With r2SCAN, we obtain for orthorhombic TiIrO₄ (space group No. 65) an electrons per atom (filled shells, Ti 3d) of 1.9, a band centre from the Fermi level (filled shells, Ti 3d) of -4.62 eV, an electrons per atom (filled shells, Ir 5d) of 6.7, a band centre from the Fermi level (filled shells, Ir 5d) of -3.42 eV, an electrons per atom (filled shells, O 2p) of 4.9 and a band centre from the Fermi level (filled shells, O 2p) of -4.71 eV.